Within r²SCAN, Ca3Pd6Ga2 (#229) is found to have a wavelength of the reflectance dip of 440 nm and a reflectance R(λ_dip) of 42 %.